{"compound": "BaScSe2F", "space_group": "P4/mmm", "method": "DFT (r2SCAN)", "ε_s": 22}
{"compound": "rock-salt cadmium telluride", "space_group": "Fm-3m", "method": "PBEsol+SOC", "D(E) averaged from about 0.4 eV below to about 0.4 eV above E_F [states/eV per atom]": 0.445}
{"compound": "copper cadmium neptunium oxide (CuCd2NpO6)", "space_group": "C2/m", "method": "DFT (r2SCAN)", "nearest-neighbour bond length d(Cu–O) [Å]": 1.94, "nearest-neighbour bond length d(Np–O) [Å]": 1.94, "nearest-neighbour bond length d(Cd–O) [Å]": 2.16}
{"compound": "Hf3Si2/BeTe(110) metal-semiconductor junction", "method": "r²SCAN with HSE06 band edges", "remark": "this method failed a lab check: a barrier's change between two contacts on one III–V crystal; this method failed a lab check: a barrier's change between two nitrides or other such compounds on Si or Ge", "n-type SBH [eV]": 1.66, "p-type SBH [eV]": 0.74}